Calculated properties

Formula; Symmetry; System; Functional; Remark; γ_surf [J m⁻²]
MgLaGa2Al intermetallic; #119; (100) facet, 6.5 Å thick film; DFT-PBEsol; -; 1.3
Sc7Al9O24; Cm; (241) surface; DFT (r2SCAN); -; 1.7
Ge1 O6 S2; #14; (10-1) facet, top layer O, then O; DFT (r2SCAN); -; 0.8
Th2Ni5B4; C2/m; (11-1) surface, no spin; DFT (r2SCAN); -; 2.0
I5 Nb3 Te3 Ti1; #160; (0001) facet; r2SCAN+rVV10; may be polar; 0.5
As2 Ge4 Te7; #166; (0001) facet; r2SCAN+rVV10; -; 0.2
double perovskite Y2CoMnO6; -; (10-1) facet, top layer O, then O and O; r2SCAN+U; -; 1.6
magnesium orthosilicate; #164; (20-21) facet; DFT (r2SCAN); -; 1.6
manganese(III) hydrogen pyrophosphate; #14; (100) facet, top layer Mn, then half a layer of O, half a layer of O and PO; r2SCAN+U; -; 0.5
zirconium oxide (Zr3O); #167; (0001) facet; DFT (r2SCAN); -; 1.9
lithium gadolinium chloride (LiGdCl4); #88; (112) facet, top layer half a layer of Cl, then Cl, half a layer of Cl and Cl; DFT (r2SCAN); -; 0.3
Co1 Ge1 S1; #14; (010) facet, NSP calculation; DFT (r2SCAN); -; 1.3
B1 N1 Ti2; #8; (40-1) facet; DFT (r2SCAN); -; 2.4
Ga4 Ge1 Sb2 Se1; #121; (211) facet; r2SCAN+rVV10; -; 0.8
SrMgGaGe2; I-4m2; (100) surface, 4.3 Å film; DFT-PBEsol; -; 0.8
zinc scandium indium selenide (ZnScInSe3); #63; (010) facet, top layer half a layer of In, then 2 Se; r2SCAN+rVV10; -; 0.3